Simulation summary

MACE-MPA-0 (machine-learned potential) gives gallium tantalate [C2, monoclinic] a volume of the unit cell (Z = 6) of 600.6 Å³.
r2SCAN predicts that KTiCd₅ intermetallic [P3m1, trigonal] has a volume of the unit cell of 1873 Å³, a number of formula units Z of 11 and a volume per atom of 24.33 Å³.
rev-vdW-DF2 gives PdS₂Cl₆ [P1̄, triclinic] a volume of the unit cell (9 atoms) of 224.8 Å³.
EAM (force field) predicts that CuMo₇ intermetallic [P4/mmm, tetragonal] has a volume of the unit cell of 123.1 Å³ and a number of atoms in the cell of 8.
r²SCAN+U predicts that barium neptunium vanadium oxide (BaNpVO₆) [P312, trigonal] has a volume of the unit cell (9 atoms) of 142.8 Å³ and a volume per atom of 15.87 Å³.
SCAN+rVV10 gives AuCuSi [F-43m] a volume of the unit cell (Z = 4) of 182.2 Å³.
r²SCAN+rVV10 gives MoTe2 [R-3m] a volume of the unit cell (hexagonal axes) of 468.0 Å³, a number of atoms in the cell of 18 and a volume per atom of 26.00 Å³.
r2SCAN predicts that potassium tantalum niobium oxide (K₂TaNbO₆) [P4/mmm, tetragonal] has a volume of the unit cell (10 atoms) of 129.2 Å³.
LDA gives barium strontium zirconium oxide (BaSrZr₂O₆) [Amm2, orthorhombic] a volume of the unit cell of 281.2 Å³ and a number of formula units Z of 2.
HSE06 gives strontium silver oxide (SrAgO₂) [C2/m, monoclinic] a volume of the unit cell of 247.5 Å³ and a number of atoms in the cell of 16.
HSE06 gives Ge₂Mg₂Se₃Te [Cm, monoclinic] a volume of the unit cell (16 atoms) of 371.5 Å³.
r2SCAN predicts that GdFe2B2 [I4/mmm] has a volume of the unit cell of 122.9 Å³, a number of formula units Z of 2 and a volume per atom of 12.29 Å³.
PET-OMAD-S (machine-learned potential) gives B6P5As [Cm] a volume of the unit cell (Z = 2) of 284.8 Å³.
BLYP predicts that Ti₃Pb intermetallic [Pm3̄m, cubic] has a volume of the unit cell (Z = 1) of 78.56 Å³.
r2SCAN predicts that La₅ThIn₂ intermetallic [P4/mmm, tetragonal] has a volume of the unit cell (8 atoms) of 257.9 Å³.
PET-OMat-S (machine-learned potential) predicts that ordered MnIn₀.₅Ga₀.₅ [P4/mmm, tetragonal] has a volume of the unit cell (4 atoms) of 61.48 Å³.
MACE-MPA-0+D3(BJ) (machine-learned potential) gives cinnabar-type mercuric oxide a volume of the unit cell (Z = 3) of 101.1 Å³ and a volume per atom of 16.84 Å³.
MACE-MPA-0+D3(BJ) (machine-learned potential) gives magnesium cadmium zinc sulfide (MgCd₂Zn₂S₅) [Imm2, orthorhombic] a volume of the unit cell (20 atoms) of 444.9 Å³.
r2SCAN gives BaCd₄Al₂ intermetallic [I4/mmm, tetragonal] a volume of the unit cell of 334.7 Å³, a number of formula units Z of 2 and a volume per atom of 23.91 Å³.
optB88-vdW predicts that Cd₂SeTe [R3m, rhombohedral] has a volume of the unit cell (hexagonal axes) of 393.3 Å³ and a number of formula units Z of 3.
r2SCAN predicts that Au₁₃Ga₅ intermetallic [Pm, monoclinic] has a volume of the unit cell of 306.5 Å³ and a number of atoms in the cell of 18.
LDA predicts that barium lead telluride (BaPbTe₂) [R3̄m, rhombohedral] has a volume of the unit cell (hexagonal axes) of 437.8 Å³ and a number of atoms in the cell of 12.
rVV10 predicts that CoPS4 [C2/m] has a volume of the unit cell of 211.6 Å³ and a number of atoms in the cell of 12.
PBEsol gives tin mercury selenide (Sn₄HgSe₅) [I4/mmm, tetragonal] a volume of the unit cell (20 atoms) of 511.6 Å³.